Crystal	Symmetry	System	measured	Functional	Remark	Result
Ta2VW3	P4/mmm	-	-	r2SCAN meta-GGA	-	states at Fermi level with spin-orbit coupling 0.82 per eV per atom; cohesive energy with spin-orbit coupling 7.14 eV/atom
TiMo2Se2Te4	P3m1	neutral Mo vacancy (site 2 of 2), 36-atom cell, from the pure elements	-	DFT-LDA	doubtful: it includes the strain energy of another functional's geometry	formation energy 2.90 eV
K2Mn(SeO3)2	R-3m	-	-	r²SCAN+U shifted to the HSE06 gap	-	onset of direct absorption at 1 per μm 5.04 eV; calculated onset above band gap 0.27 eV; onset of direct absorption at 10 per μm 6.09 eV; direct absorption at 589 nm 0.00 per μm; efficiency of an ideal solar cell 0.5 μm thick by direct absorption 0.0 %
InCr5S8	C2/m	-	-	r²SCAN and PBEsol+U	has imaginary modes	electronic permittivity 12.3; refractive index 3.51; birefringence 0.280; reflectance below the gap 0.310; electronic polarisability 48.7 Å³ per formula unit; highest polar longitudinal frequency 387 cm-1
TbSF	P4/nmm	S vacancy	-	r²SCAN with HSE06 band edges	further charges may be stable	emission width at 300 K (hole capture at charge +1) 0.50 eV
BaAg5Sn2	Immm	-	-	r2SCAN meta-GGA	-	plasma frequency 4.59 eV; rms Fermi velocity 7.39 ×10⁵ m/s; resistivity times mean free path 18.2 ×10⁻¹⁶ Ω m²; lowest plasma frequency 4.03 eV; highest plasma frequency 4.92 eV; resistivity times mean free path along best axis 16.2 ×10⁻¹⁶ Ω m²
Fddd Sc2S3(001) on Fd-3m C(110)	-	-	-	r²SCAN+rVV10	-	shortest distance across 1.97 Å
wulfenite (PbMoO4)	-	-	formation enthalpy -1051.9 kJ/mol, or -1.817 eV/atom (wulfenite, 298.15 K)	vdW-DF-C09	-	formation energy -2.09 eV per atom
NaAgCdGeSe4	I-4	-	-	PET-MAD-S 1.6 (machine-learned potential)	without LO-TO splitting	highest zone-center phonon frequency 264 cm⁻¹
Ti3Sb	Pm-3m	-	-	r2SCAN meta-GGA	-	net magnetic moment 0.00 μB per atom
Ba5Ga2N4	Cmce	-	-	r²SCAN+rVV10	-	shear modulus 19.1 GPa; Young's modulus 50.0 GPa; Poisson ratio 0.31; density 5.43 g/cm³; hydrostatic bulk modulus 42.3 GPa; universal anisotropy index 0.41
Y4ZnTe3	Cmmm	-	-	r²SCAN+rVV10	-	shear modulus 34 GPa; Young's modulus 86 GPa
Sr3SbP	Pnma	(010) surface, ending in half a plane of SrSb over Sr	-	r²SCAN+rVV10	-	filled surface states above valence top 0.41 eV; empty surface states below conduction bottom 0.43 eV; tensile surface stress averaged over directions 0.0 N/m
Hf3BC3	P4/mmm	-	-	r2SCAN meta-GGA	-	resistivity at 300 K 24.9 μΩ cm
BaEu2PtO5	P-4b2	at 300 K	-	r2SCAN meta-GGA	-	lattice thermal conductivity within one 100 nm grain (a) 1.7 W/(m K); lattice thermal conductivity within one 100 nm grain (b) 1.7 W/(m K); lattice thermal conductivity within one 100 nm grain (c) 2.2 W/(m K)
Cu2CdGeS4	P1	-	-	SCAN0	doubtful: it includes the strain energy of another functional's geometry	energy relative to the I-42m order 20.72 meV/atom
CuZn2AlSe4	I-42m	point defect F_Se	-	HSE06 hybrid DFT	-	transition level above valence band (+1/-1) 1.73 eV; transition level below conduction band (+1/-1) 0.51 eV
NaEuIrH6	F-43m	151Eu Mössbauer spectroscopy	-	r2SCAN meta-GGA	-	isomer shift against EuF3 (Eu) -11.8 mm/s; quadrupole coupling (Eu) 0.00 mm/s
CuPtO2	Pmna	-	-	r²SCAN shifted to the HSE06 gap	-	calculated onset above band gap 0.37 eV; onset of direct absorption at 10 per μm 2.87 eV; direct absorption at 589 nm 0.00 per μm; efficiency of an ideal solar cell 0.5 μm thick by direct absorption 5.5 %
IrTaO4	I41md	point defect v_Ir, at the allowed chemical potentials that minimize its formation energy	-	r²SCAN with HSE06 band edges	further charges may be stable; The perfect crystal gains by a distortion that a defect or a carrier set off in another calculation, so it is probably unstable at 0 K, and these numbers are for the undistorted form	formation energy with Fermi level in mid gap -1.29 eV
fcc Rh	-	Rh-vacancy-assisted migration of Rh-site Re	-	r2SCAN meta-GGA	-	migration barrier (in all three dimensions) 2.67 eV; top of the highest hop in which the guest moves 2.67 eV; activation energy of diffusion 4.49 eV; vacancy formation energy 1.81 eV; solute-vacancy binding energy (positive if they attract) -0.01 eV
γ-Li3PO4	-	-	density 2.45 g/cm³ (orthorhombic (S1_2))	r2SCAN meta-GGA	-	energy above hull 0.0 meV/atom; cohesive energy 5.02 eV/atom; density 2.46 g/cm³
zinc-blende GaAs	-	point defect Er_Ga, at the allowed chemical potentials that minimize its formation energy	-	r²SCAN with HSE06 band edges	-	formation energy with Fermi level at valence band top (charge +2) 2.99 eV; formation energy with Fermi level at valence band top (charge +1) 2.38 eV; formation energy with Fermi level at valence band top (charge 0) 2.25 eV
DyNiIn2	Cmcm	-	-	r2SCAN meta-GGA	-	bulk modulus 91 GPa